With r²SCAN, we obtain for a (1 1 2)-oriented orthorhombic TiNi2B4 surface (space group Immm) (remark: on (112), O next to Ti, H to B and Ti) a r2SCAN H2O* dissociation barrier of 0.75 eV, a r2SCAN transition-state energy for H2O dissociation of -0.104 eV and a r2SCAN final-state (FS) energy of H2O split into neighbouring adsorbates of -0.99 eV.